DFT results

- tetragonal BaLi2Se2 (No. 139): r2SCAN atomic volume 23.1 Å³ per atom
- GaSeI (Pca21): HSE06 calculated energy band gap 2.93 eV
- Mo0.25Nb0.75Se2 (No. 160), randomly mixed alloy: r2SCAN+rVV10 atomic volume 21.9 Å³ per atom
- tetragonal AlCu2Mo3 (No. 123): PET-OMat-S (machine-learned potential) C44 106.9 GPa, Hill-averaged Poisson ratio 0.389, longitudinal sound velocity vl (polycrystalline) 5.428 km s⁻¹, vt (polycrystal) 2.312 km s⁻¹, Debye temperature derived from elastic moduli 320.7 K
- orthorhombic In5Ni6Mg (No. 71): r2SCAN R(450 nm) 34 %, R(550 nm) 42 %, R(633 nm) 39 %, R(650 nm) 41 %
- trigonal germanium phosphide (No. 164): r2SCAN+rVV10 R(450 nm) 37 %, R(550 nm) 37 %, R(633 nm) 38 %, R(650 nm) 38 %
- triclinic BaVP2O8 (No. 2): r2SCAN+U VB effective density of states at room temperature 2.5e+20 cm⁻³, VB1–VB2 splitting in the spin channel of the VBM 1.00 eV, energy separation between the spin-up and spin-down valence-band maxima 1.07 eV
- orthorhombic PuZnO4 (No. 30): r2SCAN VB effective density of states at room temperature 1.3e+20 cm⁻³, VB1–VB2 splitting in the spin channel of the VBM 0.29 eV, energy separation between the spin-up and spin-down valence-band maxima 0.74 eV
- rock-salt cesium chloride (No. 225): r2SCAN+rVV10 cV(298 K) 0.292 J/(g K)
- monoclinic C12H9ClN4O3 (No. 9): r2SCAN+rVV10 N 2p orbital occupancy per atom 3.1, VBM-referenced center of mass of the occupied N 2p partial DOS -5.76 eV, Cl 3p orbital occupancy per atom 5.1, VBM-referenced center of mass of the occupied Cl 3p partial DOS -3.48 eV
- Ni4ZnO5 (C2/m), (100) surface, 8.5 Å film: PBEsol (remark: not the ground state) avg. NN distance rNN 1.886 Å, slab thickness between the outermost nuclei 8.281 Å, shortest interatomic distance 1.800 Å
- tetragonal Al7GaBa2 (No. 115): r2SCAN absorption cross section per particle volume (C_abs/V) for a small sphere immersed in water, 400 to 700 nm 9.8 μm²/μm³, absorption cross section per particle volume (C_abs/V) for a small sphere immersed in water, 700 to 1350 nm 4.6 μm²/μm³
- triclinic Rb2Na4P6O18·6H2O (No. 2): r2SCAN stiffness matrix element C45 -1.6 GPa, stiffness matrix element C46 -0.8 GPa, stiffness matrix element C56 -0.2 GPa
- orthorhombic VZrKF7 (No. 52): r2SCAN+U (remark: without LO-TO splitting) highest phonon wavenumber at q = 0 (without LO–TO splitting) 602 cm^-1
- hexagonal Al3IrTa2 (No. 194): optB88-vdW (remark: doubtful: it includes the strain energy of another functional's geometry) E_f -0.54 eV/atom
- monoclinic BiCu2Pd8 (No. 12): r2SCAN stiffness matrix element C46 0.5 GPa